RhAl (rhodium aluminide) (space group P3m1, no. 156)
functional: PET-OMAD-S (machine-learned potential)
unit cell volume (Z = 2): 56.78 Å³
volume per atom: 14.20 Å³

OsAsSe (space group P2₁3, no. 198)
functional: GGA-PBE
unit cell volume: 220.0 Å³
number of atoms in the cell: 12
volume per atom: 18.33 Å³

RuIn₃ (space group P4₂/mnm, no. 136)
functional: RPBE
unit cell volume (16 atoms): 380.2 Å³
volume per atom: 23.76 Å³

Ho₂GaSi (space group P2₁/m, no. 11)
functional: r²SCAN
unit cell volume: 177.8 Å³
number of atoms in the cell: 8

Zr4IrRhCo2 (space group Amm2)
functional: r²SCAN
unit cell volume (Z = 2): 276.7 Å³

rock salt cadmium oxide
functional: GGA-PBE
unit cell volume: 109.4 Å³
number of atoms in the cell: 8

CsYS4 (space group P4/nbm)
functional: r2SCAN+rVV10
unit cell volume: 302.8 Å³
number of formula units Z: 2

InBN2 (space group R3m)
functional: PET-OMat-S (machine-learned potential)
unit cell volume (hexagonal axes, 24 atoms): 258.0 Å³

Sc₂S (space group P4/nmm, no. 129)
functional: r2SCAN+rVV10
unit cell volume (6 atoms): 122.5 Å³
volume per atom: 20.42 Å³

AgSbTe₂ (silver antimony telluride) (space group C2/m, no. 12)
functional: PET-OMat-S (machine-learned potential)
unit cell volume: 229.1 Å³
number of atoms in the cell: 8
volume per atom: 28.64 Å³

BaMn2F6 (space group C2/m)
functional: r2SCAN+U
unit cell volume: 310.1 Å³
number of formula units Z: 2

CdHg₄Se₂Te₃ (space group I-4m2, no. 119)
functional: PET-MAD-S 1.6 (machine-learned potential)
unit cell volume: 662.1 Å³
number of formula units Z: 2